Simulation summary

At the rev-vdW-DF2 level, InSe3Y in No. 156 shows a cell volume V of 144.1 Å³ and a number of formula units Z of 1.

According to PET-OMAD-S (machine-learned potential), CaCdSi in No. 129 has a volume of the unit cell (Z = 2) of 134.4 Å³.

At the DFT-r2SCAN level, CoB in Pnma shows a unit cell volume (8 atoms) of 60.43 Å³.

At the DFT-r2SCAN level, AcN in No. 186 shows a volume of the conventional unit cell (4 atoms) of 99.82 Å³.